{"formula": "gillardite (H₆Cu₃NiO₆Cl₂)", "case": "neutral Ni self-interstitial (Niᵢ), 36-atom cell", "xc": "DFT (PBEsol)", "largest shift of a host atom [Å]": 3.221}
{"formula": "GaGeAt", "sg": "Cmcm, orthorhombic", "xc": "r2SCAN+rVV10", "mean Bader charge (Ga) [e]": 0.51, "mean Bader charge (Ge) [e]": -0.18, "mean Bader charge (At) [e]": -0.33}
{"formula": "ZnCu₂O₄", "sg": "I4₁/amd, tetragonal", "xc": "HSE06 hybrid DFT", "theoretical band gap [eV]": 2.27}
{"formula": "Te3Cl2", "sg": "P21/c", "case": "neutral Cl vacancy, site 4e at 0.22 0.51 0.67, Cl-rich", "xc": "r2SCAN+rVV10", "formation energy [eV]": 1.99}